| compound | symmetry | theory | remark | static permittivity |
|---|---|---|---|---|
| BaGa2Se2Te2 | Cccm | DFT-PBEsol | doubtful | 12 |